When Sr3CaSn2O8 in Amm2 is calculated with WC (remark: doubtful: it includes the strain energy of another functional's geometry), the E_mix (ref. Sr₂SnO₄ and Ca₂SnO₄, both I4/mmm) is 6.474 meV per atom.